| Formula | Symmetry | Theory | Result |
|---|---|---|---|
| Hf1 O4 Sn1 | P2/c | PBE+U | cell volume V 175.0 Å³; number of formula units Z 2; volume per atom 14.58 Å³ |
| Nb1 O4 Ta1 | Cmmm | DFT-r2SCAN | unit cell volume 141.1 Å³; number of formula units Z 2 |
| Fe4 Ga1 Mn1 | P3m1 | DFT-r2SCAN | unit cell volume (Z = 1) 72.24 Å³; volume per atom 12.04 Å³ |
| K3Ca12Bi4Se3I3Br6 | Pm-3n | DFT-r2SCAN | volume of the unit cell (Z = 2) 2037 Å³; volume per atom 32.85 Å³ |